formula & space group & case & method & result \\
\hline
monoclinic CaPb$_2$PuO$_6$ & P2$_1$/c, #14 & - & r2SCAN & hole effective mass m$_h$* at 15° from the (100) normal 2.3 mₑ; hole mass along the b-axis 6.9 mₑ; m$_h$* (15° from c) 16 mₑ \\
cuprite Cu$_2$O & - & - & r2SCAN & Cu 3d orbital occupancy per atom 9.6; occupied Cu 3d band centre relative to the VBM -2.20 eV; O 2p orbital occupancy per atom 5.2; occupied O 2p band centre relative to the VBM -6.10 eV \\
AgH3NBr & P21/m & P substituting for N, 1 in 12 & HSEsol & calculated widest band gap in the vicinity of the Fermi level 3.403 eV; calculated HOMO-LUMO gap 3.403 eV \\
orthorhombic In$_3$AlAs$_2$Sb$_2$ & Pmm2, #25 & - & PET-MAD-S 1.6 (machine-learned potential) & bulk modulus B$_0$ 51 GPa \\